Calculated properties

Calculations on B2 FeCo (space group Pm-3m) with rev-vdW-DF2 yield a cell volume V (Z = 1) of 22.33 Å³ and a volume per atom of 11.17 Å³.
With r2SCAN+D3(BJ), we obtain for Pt$_{2}$TiS$_{3}$Se$_{3}$ (space group Cm, monoclinic) a unit cell volume of 369.1 Å³ and a number of formula units Z of 2.
With r2SCAN+D4, we obtain for Ga$_{3}$GeS$_{3}$ (space group R$\bar{3}$m, rhombohedral) a conventional cell volume (hexagonal axes) of 921.1 Å³ and a number of atoms in the cell of 42.
With HSE06 hybrid DFT, we obtain for EuVO$_{4}$ (europium orthovanadate) (space group I4$_{1}$/amd, tetragonal) a volume of the conventional unit cell (Z = 4) of 332.6 Å³.